rev-vdW-DF2 run on BiTeCl (space group P63mc), sheet, 1 layer finished: electron effective mass = 0.15 m₀
DFT-r2SCAN run on Ni₃RhGa₄ (space group R3, no. 146) finished: small-sphere absorption in water over the 400–700 nm range = 15 μm²/μm³, small-sphere absorption in water over the 700–1350 nm range = 5.9 μm²/μm³
r2SCAN+rVV10 run on CaPb₄Te₅ (space group I4/m, no. 87) finished: theoretical band gap = 1.45 eV
r2SCAN+rVV10 run on BSeF (space group P21/m) finished: formation energy from the elements = -1.36 eV/atom
r2SCAN+rVV10 run on C₁₁H₁₂N₄O₃S (space group P1̄, no. 2) finished: occupation n_2p per N atom = 3.3, band center ε_2p − E_VBM of occupied N states = -5.93 eV, occupation n_3p per S atom = 3.9, band center ε_3p − E_VBM of occupied S states = -3.72 eV
DFT-r2SCAN run on Ca₂ScPt₃Ge₄ (space group P4̄m2, no. 115) finished: ρλ along the worst axis = 25.6 ×10⁻¹⁶ Ω m²
r2SCAN+U+rVV10 run on ZnMn₅Cl₁₂ (space group C2/m, no. 12) finished: convex hull distance ΔE_hull = 5 meV atom⁻¹, calculated density = 3.14 g/cm³
r2SCAN+rVV10 run on K₄SiS₄ (space group P4₂/nmc, no. 137) finished: me* in the ab plane = 0.40 m₀, effective mass of electrons along the crystallographic c axis = 0.46 m₀
r2SCAN with HSE06 band edges run on Ag₂InBS₄ (space group I4̄, no. 82), indium vacancy (VIn), growth conditions most conducive to defect formation finished: formation energy ΔEf with the Fermi level at the center of the bandgap = 1.88 eV
r2SCAN+rVV10 run on RbNa₂LiI₄ (space group Cmcm, no. 63) finished: occupation n_4p per Rb atom = 6.0, band center ε_4p − E_VBM of occupied Rb states = -9.80 eV, occupation n_5p per I atom = 5.7, band center ε_5p − E_VBM of occupied I states = -1.00 eV
DFT-r2SCAN run on HfTiGe (space group P6̄2m, no. 189) finished: λ_dip (reflectance) = 460 nm, minimum reflectance of the dip = 38 %
r2SCAN+rVV10 run on Y3In3UTe8 (space group R-3m) finished: electric field gradient Vzz at Y = 0.52 ×10²¹ V/m², electric field gradient asymmetry η at the yttrium nucleus = 0.65, electric field gradient Vzz at In = -0.88 ×10²¹ V/m², electric field gradient asymmetry η at the indium nucleus = 0.12, abs(CQ) for In = 16.5 MHz, highest ν_NQR(In) = 2.74 MHz
DFT-PBEsol run on L10 VIr (space group P4/mmm, no. 123), -0.5% isotropic strain within the (100) plane finished: min. optical phonon freq. at Γ (imag. as negative) = 182.4 1/cm
DFT-r2SCAN run on Sr₅Ca₄ (space group I4/mmm, no. 139) finished: formation energy from the elements = 0.02 eV/atom
DFT-HSE06 run on KLuMg₄S₆ (space group R3̄m, no. 166), temperature: 300 finished: lattice part of the thermal conductivity parallel to c at room temperature (Boltzmann transport theory, HSE06 hybrid DFT) = 1.97 W m⁻¹ K⁻¹
PBEsol+DMFT at 600 K run on laihunite (Fe₃Si₂O₈) finished: magnetic-ion contribution to the states at the poorer edge of that gap = 26 %